Simulation summary

- Ba2La4Sb3O2 (space group #139): r2SCAN+rVV10 electric field gradient (EFG) Vzz at barium nuclei -4.75 ×10²¹ V/m², EFG asymmetry parameter η at the Ba site 0.00, magnitude of CQ(Ba) 27.1 MHz, highest pure quadrupole resonance frequency of barium 13.6 MHz, electric field gradient (EFG) Vzz at lanthanum nuclei -11.6 ×10²¹ V/m², EFG asymmetry parameter η at the La site 0.31